Q: What does DFT (r2SCAN) give for AgMg$_2$ (I4/mmm, tetragonal)?
A: The calculated band gap is 0.00 eV.

Task: estimate the DFT-PBE result for Al$_3$Co (P4/mmm, tetragonal).
Answer: lowest optical phonon at the zone centre (negative if imaginary) 92.96 cm⁻¹

Q: What does r2SCAN+rVV10 give for ClI$_3$Zn$_2$ (P222$_1$, orthorhombic)?
A: The calculated band gap is 3.46 eV.

Task: estimate the DFT (r2SCAN) result for B$_5$Gd$_2$Pt$_{12}$ (Cm, monoclinic) (remark: the magnetic order is undecided).
Answer: magnetic moment 0.00 μB per atom

Q: What does DFT (r2SCAN) give for PPb (I4mm, tetragonal)?
A: The formation energy is 0.12 eV per atom.

Task: estimate the DFT (r2SCAN) result for AgTe$_2$ (C2, monoclinic).
Answer: formation energy 0.04 eV per atom

Task: estimate the a learned potential, quasi-harmonic to first order, on a structure that the potential relaxed and DFT didn't result for LaP$_2$Zr (R$\bar{3}$m, rhombohedral).
Answer: thermal expansion along c at 300 K by a learned potential 5.0 10⁻⁶/K

Q: What does hybrid DFT (HSE06) give for BaB2S4 (Cc)?
A: The calculated band gap is 3.79 eV.